DFT results

r2SCAN run on CaAl3GaO7 [C2/c], random alloy finished: average Al–O nearest-neighbor distance = 1.77 angstrom, average Ga–O nearest-neighbor distance = 1.84 angstrom
RPA@r²SCAN run on SSbSc₂ [#187] finished: ΔHf = -1.48 eV per atom